First-principles data

[evGW0 from r2SCAN] K₄Sn₂Si₃O₁₂ [R3̄c]: Eg^dir (evGW₀) = 6.51 eV